DFT results

We ran r2SCAN+rVV10 on MgS(100) on top of AuI(001) and found that its W_sep is 0.238 J/m², its shortest distance across the interface is 3.55 Å and its interface dipole potential step ΔV is -0.0238 eV.
When CaHgP2O7 (P-1, No. 2) is calculated with r2SCAN with spin–orbit coupling, the r²SCAN bandgap including SOC is 2.79 eV.
When La6ZnAl5 (Cmmm) is calculated with DFT-r2SCAN, the electric field gradient V_zz at Zn is 0.57 ×10²¹ V/m², the Zn quadrupolar asymmetry parameter η_Q is 0.38, the magnitude of the Zn quadrupole coupling constant is 1.67 MHz and the highest-frequency Zn NQR line is 0.489 MHz.
We ran DFT-r2SCAN on K2P2O5F2 (C2/c) and found that its lattice vibrational free energy at 50 K is 79 meV/atom, its lattice vibrational free energy at 100 K is 76 meV/atom, its lattice vibrational free energy at 200 K is 62 meV/atom, its lattice vibrational free energy at 298 K is 42 meV/atom, its lattice vibrational free energy at 600 K is -55 meV/atom and its lattice vibrational free energy at 1000 K is -236 meV/atom.
We ran DFT-r2SCAN on Mg2FePd9 (P4/mmm, No. 123) and found that its g(E_F) is 0.84 per eV per atom.
We ran RS-DDH on Ba4SrAu2S7O (Cm, No. 8) (+3% biaxial (100) strain at constant perpendicular cell length) and found that its calculated energy gap is 1.51 eV.
When substitutional antimony on the tin site (Sb(Sn)) in TiSn7O16 (Immm, No. 71) (Wyckoff position 4j (0.5, 0, 0.38)) is calculated with DD-RSH-CAM (remark: further charges may be stable), the (+/0) CTL above the VBM is 3.85 eV.
We ran r2SCAN+D3(BJ)-ATM on Mg4VO5 (I4/m, No. 87) (remark: not the ground state) and found that its max. atomic spin moment m_s is 2.353 Bohr magnetons.
We ran r2SCAN+rVV10 with HSE06 band edges on a missing barium atom (V(Ba)) in BaMgTe2 (Pnma, No. 62) (remark: further charges may be stable) and found that its unpaired electron number in the q = +2 state is 0.00, its unpaired electron number in the q = 0 state is 0.00, its unpaired electron number in the q = -1 state is 1 and its unpaired electron number in the q = -2 state is 0.00.
When LaRuAl4 (Pmma) is calculated with DFT-r2SCAN, the intraband plasma frequency is 3.51 eV, the v_F,rms is 4.74 ×10⁵ m/s, the ρλ is 20.1 ×10⁻¹⁶ Ω m², the lowest Drude plasma frequency is 3.18 eV, the maximum Drude plasma frequency is 4.03 eV and the resistivity scaling figure of merit ρλ for the best axis is 15.5 ×10⁻¹⁶ Ω m².
When NbVAl6 (P4/mmm, No. 123) is calculated with DFT-HSE06, the elastic stiffness coefficient c33 is 290.5 GPa, the elastic stiffness coefficient c44 is 113.7 GPa, the ν_VRH is 0.171, the isotropic aggregate V_P is 8.238 km s⁻¹, the shear sound speed (polycrystalline) is 5.191 km s⁻¹ and the Debye temperature from elastic constants is 688.7 K.
We ran DFT-r2SCAN on RhTi2Te4 (C2/m) and found that its Rh 4d partial density of states at the Fermi level per eV per Rh atom is 0.64, its Ti 3d partial density of states at the Fermi level per eV per Ti atom is 0.91, its Te 5s partial density of states at the Fermi level per eV per Te atom is 0.020 and its Te 5p partial density of states at the Fermi level per eV per Te atom is 0.16.